Computed values

compound & theory & remark & thermopower at 300 K [μV/K] \\
\hline
amorphous Ni55Ir18P18Ta9 & r²SCAN & a learned potential made the glass; not converged & 2.7 \\